Computed values

Formula, Symmetry, Functional, Result
intermetallic HfV₂Ga₄, I4/mmm, r²SCAN, unit cell volume 211.3 Å³; number of atoms in the cell 14
yttrium zirconium indium nitride (Y₂Zr₄In₃N₃), C2/c, r²SCAN, unit cell volume 890.9 Å³; number of atoms in the cell 48
SiSe₂, Ibam, PET-OMAD-S+D3(BJ) (machine-learned potential), unit cell volume 295.8 Å³; number of formula units Z 4
magnesium cadmium telluride (Mg₅CdTe₆), Pm, MACE-MPA-0 (machine-learned potential), unit cell volume 418.8 Å³; number of formula units Z 1; volume per atom 34.90 Å³